First-principles data

film of amorphous La<sub>0.8</sub>Y<sub>0.2</sub>O<sub>1.09</sub>N<sub>0.27</sub> on InAs
functional: dielectric-dependent PBE0
remark: a learned potential made the glass; this method failed its lab check
calculated dielectric film band gap (E<sub>g</sub>): 3.286 eV

CaGe<sub>4</sub>O<sub>9</sub> in C2
functional: a model fitted to full electron-phonon transport (PBEsol, on bands fitted to HSE06's)
n-type PF_max (averaged over directions, model fitted to full electron-phonon matrix elements): 2.1 μW/(cm K²)